r2SCAN+rVV10 gives the orthorhombic perovskite BaTiO₃(010)/SnO₂(100) interface a W_sep of 1.50 J m⁻², a shortest nearest-neighbour distance across the interface of 2.01 Å and a dipole-induced potential shift at the interface of -1.80 eV. r²SCAN predicts that HfO2 (Pbcn) has a stiffness coefficient c11 of 312 GPa, a stiffness coefficient c12 of 174 GPa, a stiffness coefficient c13 of 171 GPa, a stiffness coefficient c22 of 264 GPa, a stiffness coefficient c23 of 88.6 GPa and a stiffness coefficient c33 of 319 GPa. r²SCAN gives ErCoIn5 (P4/mmm) an E_f of -0.29 eV/atom. r2SCAN+U predicts that a (001) slab of SrCo(AsO₄)(OH) (P2₁2₁2₁) (top layer CoH, then 3 O) has a directionally averaged tensile surface stress of 1.0 N/m. r2SCAN+rVV10 with HSE06 band edges gives the ScNiSb(110)/AlSb(110) interface a ΔEv (ScNiSb relative to AlSb) of 0.871 eV and a ΔEc (ScNiSb relative to AlSb) of -0.323 eV. r²SCAN predicts that Sr2AsI (R-3m) has a direction-averaged optical dielectric constant of 5.270 and a direction-averaged n(0) of 2.296. r2SCAN with HSE06 band edges predicts that O on the Bi site in half-Heusler ZrCoBi (optimal growth conditions for forming the defect) has a defect formation energy of the -1 charge state for EF at the valence band edge of 6.74 eV, a defect formation energy of the -2 charge state for EF at the valence band edge of 7.03 eV and a defect formation energy of the -3 charge state for EF at the valence band edge of 8.55 eV. r²SCAN predicts that CeZnAsO (P4/nmm) has an EFG tensor eigenvalue Vzz for Zn of -0.81 ×10²¹ V/m², an EFG asymmetry (Zn) of 0.19, an abs(CQ) for Zn of 2.40 MHz, a highest Zn NQR frequency of 0.715 MHz, an EFG tensor eigenvalue Vzz for As of 0.24 ×10²¹ V/m² and an EFG asymmetry (As) of 0.68.